DFT results

- zincblende beryllium monosulfide in F-43m, #216, sulfur vacancy (V(S)), in the growth environment that most promotes this defect: r²SCAN with HSE06 band edges formation energy with Fermi level at valence band top (charge +2) -1.48 eV, formation energy with Fermi level at valence band top (charge +1) 0.63 eV, formation energy with Fermi level at valence band top (charge 0) 2.95 eV, formation energy with Fermi level at valence band top (charge -1) 7.40 eV, formation energy with Fermi level at valence band top (charge -2) 12.04 eV
- Zn3BeTe4 in I-42m, #121: r²SCAN shifted to the HSE06 gap with spin–orbit coupling refractive index at 589 nm (across c) 2.94, refractive index at 589 nm (along c) 2.93
- Y4FeZn in C2/c, #15: r²SCAN log moment slope with log volume 0.80, hydrostatic bulk modulus 46.2 GPa
- MgNi3Si6 in R-3m, #166: r²SCAN formation energy -0.35 eV/atom